Simulation summary

1. Ca2RhSn2 (C2/m): DFT-r2SCAN intensity reflection coefficient at 450 nm 46 %, intensity reflection coefficient at 550 nm 46 %, intensity reflection coefficient at 633 nm 48 %, intensity reflection coefficient at 650 nm 48 %